DFT results

Compound, Space group, Functional, Result, experiment
Mo2NpK3O10, "P-1, triclinic", r2SCAN meta-GGA, energy above the convex hull 0.0 meV atom⁻¹; cohesion energy 5.43 eV per atom; mass per unit volume 4.15 g/cm³; formation enthalpy with spin-orbit coupling -2.521 eV per atom, -
Cs2PaCl2F4, C2/m, r2SCAN+rVV10, energy above the convex hull 75 meV atom⁻¹; cohesion energy 4.91 eV per atom; mass per unit volume 4.66 g/cm³; formation enthalpy with spin-orbit coupling -3.285 eV per atom, -
GeH3Cl, Cmc21, r2SCAN+rVV10, energy above the convex hull 46 meV atom⁻¹; cohesion energy 2.72 eV per atom; mass per unit volume 2.37 g/cm³, -
Cu2CdSiSe4, I-42m, r2SCAN meta-GGA, energy above the convex hull 0.0 meV atom⁻¹; cohesion energy 3.43 eV per atom; mass per unit volume 5.41 g/cm³, -
PuAc3Rb3O8, "R-3m, rhombohedral", r2SCAN meta-GGA, energy above the convex hull 36 meV atom⁻¹; cohesion energy 5.47 eV per atom; mass per unit volume 6.62 g/cm³; formation enthalpy with spin-orbit coupling -2.891 eV per atom, -
NbHfEuNaO6, "F-43m, cubic", r2SCAN meta-GGA, energy above the convex hull 29 meV atom⁻¹; cohesion energy 6.46 eV per atom; mass per unit volume 6.85 g/cm³; formation enthalpy with spin-orbit coupling -3.153 eV per atom, -
U2O3Cl4, "C2/m, monoclinic", r2SCAN+rVV10, energy above the convex hull 42 meV atom⁻¹; cohesion energy 5.58 eV per atom; mass per unit volume 5.35 g/cm³; formation enthalpy with spin-orbit coupling -2.737 eV per atom, -
BiBaO3, "R3, rhombohedral", r2SCAN meta-GGA, energy above the convex hull 91 meV atom⁻¹; cohesion energy 4.47 eV per atom; mass per unit volume 7.21 g/cm³; formation enthalpy with spin-orbit coupling -1.808 eV per atom, BiBaO3 (orthorhombic): density = 7.88 g/cm³
NpCe3Sr3N8, "R-3m, rhombohedral", r2SCAN meta-GGA, energy above the convex hull 7 meV atom⁻¹; cohesion energy 5.38 eV per atom; mass per unit volume 6.46 g/cm³; formation enthalpy with spin-orbit coupling -1.406 eV per atom, -
K2AgGeCl5, Cmc21, r2SCAN+rVV10, energy above the convex hull 71 meV atom⁻¹; cohesion energy 3.19 eV per atom; mass per unit volume 3.00 g/cm³, -
Cs3Cr2I9, R-3c, r2SCAN+U+rVV10, energy above the convex hull 16 meV atom⁻¹; mass per unit volume 4.86 g/cm³; formation enthalpy with spin-orbit coupling -1.094 eV per atom, -
C6H10CuLi2O11, P-1, r2SCAN+rVV10, energy above the convex hull 74 meV atom⁻¹; cohesion energy 4.69 eV per atom; mass per unit volume 2.04 g/cm³, -
Tl3CuMn2Cl8, P-3m1, r2SCAN+U+rVV10, energy above the convex hull 106 meV atom⁻¹; mass per unit volume 4.73 g/cm³; formation enthalpy with spin-orbit coupling -1.161 eV per atom, -
Fr2LiAcBr6, Fm-3m, r2SCAN+rVV10, energy above the convex hull 26 meV atom⁻¹; mass per unit volume 5.21 g/cm³; formation enthalpy with spin-orbit coupling -2.089 eV per atom, -
Sr6Co4O13, C2/m, r2SCAN+U, energy above the convex hull 19 meV atom⁻¹; mass per unit volume 5.36 g/cm³, -
MnTiF6·6H2O, R-3, r2SCAN+U+rVV10, energy above the convex hull 0.0 meV atom⁻¹; mass per unit volume 2.08 g/cm³, MnTiF6(H2O)6 (R-3m): density = 2.07 g/cm³ (pycnometry)
TaVO4, P21/c, r2SCAN+U, energy above the convex hull 8 meV atom⁻¹; mass per unit volume 7.35 g/cm³; formation enthalpy with spin-orbit coupling -2.949 eV per atom, -
TlBCl4, "P-42_1c, tetragonal", r2SCAN+rVV10, energy above the convex hull 11 meV atom⁻¹; cohesion energy 3.53 eV per atom; mass per unit volume 3.78 g/cm³; formation enthalpy with spin-orbit coupling -1.177 eV per atom, -
TiTl4Se4, "P2_1/c, monoclinic", r2SCAN+rVV10, energy above the convex hull 0.0 meV atom⁻¹; cohesion energy 3.55 eV per atom; mass per unit volume 7.20 g/cm³; formation enthalpy with spin-orbit coupling -0.699 eV per atom, -
Cs2CrP3O10, P21/c, r2SCAN+U, energy above the convex hull 0.0 meV atom⁻¹; mass per unit volume 3.54 g/cm³, -
CdMnCl4, R-3m, r2SCAN+U+rVV10, energy above the convex hull 4 meV atom⁻¹; mass per unit volume 3.60 g/cm³, -
ScCm2TaO7, "Imma, orthorhombic", r2SCAN meta-GGA, energy above the convex hull 11 meV atom⁻¹; cohesion energy 7.13 eV per atom; mass per unit volume 9.45 g/cm³; net magnetic moment 0.00 μB per formula unit; formation enthalpy with spin-orbit coupling -3.525 eV per atom, -
CaRaBr4, "P2/c, monoclinic", r2SCAN+rVV10, energy above the convex hull 31 meV atom⁻¹; cohesion energy 4.01 eV per atom; mass per unit volume 4.47 g/cm³; formation enthalpy with spin-orbit coupling -2.369 eV per atom, -
ThRaSb2, "R-3m, rhombohedral", r2SCAN+rVV10, energy above the convex hull 0.0 meV atom⁻¹; cohesion energy 4.58 eV per atom; mass per unit volume 7.46 g/cm³; formation enthalpy with spin-orbit coupling -1.188 eV per atom, -
Yb2BaI6, "P-31m, trigonal", r2SCAN+rVV10, energy above the convex hull 58 meV atom⁻¹; cohesion energy 3.52 eV per atom; mass per unit volume 5.17 g/cm³; formation enthalpy with spin-orbit coupling -1.758 eV per atom, -
SiH2Cl2, "Fdd2, orthorhombic", r2SCAN+rVV10, energy above the convex hull 13 meV atom⁻¹; cohesion energy 3.18 eV per atom; mass per unit volume 1.65 g/cm³, -
C8H16Mn3N6O16, "P-1, triclinic", r2SCAN+U+rVV10, energy above the convex hull 115 meV atom⁻¹; mass per unit volume 2.16 g/cm³, -
Tl2PbIn2I6, C2/m, r2SCAN+rVV10, energy above the convex hull 51 meV atom⁻¹; cohesion energy 2.59 eV per atom; mass per unit volume 5.70 g/cm³; formation enthalpy with spin-orbit coupling -0.548 eV per atom, -
Ba3B2Se6, C2/m, r2SCAN+rVV10, energy above the convex hull 68 meV atom⁻¹; cohesion energy 4.61 eV per atom; mass per unit volume 4.63 g/cm³, -
Bi3NaO4Cl2, "Amm2, orthorhombic", r2SCAN meta-GGA, energy above the convex hull 0.0 meV atom⁻¹; cohesion energy 3.71 eV per atom; mass per unit volume 7.03 g/cm³; formation enthalpy with spin-orbit coupling -1.389 eV per atom, -
Zn3YP3, "P6_3/mmc, hexagonal", r2SCAN meta-GGA, energy above the convex hull 0.0 meV atom⁻¹; cohesion energy 3.42 eV per atom; mass per unit volume 4.64 g/cm³, -
WNaKBr6, "P-31c, trigonal", r2SCAN+U+rVV10, energy above the convex hull 42 meV atom⁻¹; mass per unit volume 4.07 g/cm³, -